Simulation summary

ThTl9Te6 (I4/m) by r2SCAN+rVV10 => N(EF) including spin-orbit coupling 0.41 per eV per atom